Calculated properties

La2Si3O9 [C2/m] / HSE / calculated minimum vertical gap between the valence and conduction bands: 6.39 eV / calculated Eg^SOC: 6.38 eV
CsNa(ClO3)2 [C2/c] / HSE / calculated minimum vertical gap between the valence and conduction bands: 7.01 eV / calculated Eg^SOC: 7.01 eV